First-principles data

* CuPt-ordered AlAs₂Ga (space group R3m): PET-MAD-S 1.6 (machine-learned potential) cell volume V (hexagonal axes) 274.4 Å³, number of formula units Z 3
* Br₃PbRb (space group Pnma): r2SCAN+rVV10 cell volume V (20 atoms) 733.4 Å³
* Al₂LaO₆Sc (space group R32): PBEsol cell volume V (hexagonal axes) 305.9 Å³, number of atoms in the cell 30
* Hg₃S₂Se (space group C2): r2SCAN+rVV10 cell volume V (12 atoms) 295.6 Å³, volume per atom 24.63 Å³
* CaGa₂Sr (space group Amm2): WC cell volume V 218.3 Å³, number of formula units Z 2, volume per atom 27.29 Å³
* cubic EuHfO₃: PBE cell volume V 71.25 Å³, number of formula units Z 1
* Al₃GaO₈Zn₂ (space group Cm): PBE cell volume V 290.6 Å³, number of formula units Z 2, volume per atom 10.38 Å³
* Rb2CuCr4O14·2H2O (space group P-1): r2SCAN cell volume V 379.9 Å³, number of atoms in the cell 27
* Ba₂N₄TiZr (space group P4mm): r2SCAN cell volume V 137.0 Å³, number of formula units Z 1
* Ta4NiAl (space group I422): HSE06 cell volume V 195.1 Å³, number of formula units Z 2
* rock-salt CZr (space group Fm-3m): LDA cell volume V (Z = 4) 99.41 Å³
* HfIrSi (space group I4₁md): PBE cell volume V (12 atoms) 209.9 Å³
* B₂CU (space group R-3m): MACE-MPA-0 (machine-learned potential) cell volume V (hexagonal axes) 398.6 Å³, number of atoms in the cell 36, volume per atom 11.07 Å³
* AgPt₇ (space group R-3m): PBEsol cell volume V (hexagonal axes) 363.7 Å³, number of formula units Z 3
* B₈CoMn (space group P2/m): SevenNet-l3i5 (machine-learned potential) cell volume V 72.98 Å³, number of formula units Z 1, volume per atom 7.298 Å³
* Hf₂Na₂O₅ (space group P4/mmm): MACE-MPA-0 (machine-learned potential) cell volume V 130.4 Å³, number of atoms in the cell 9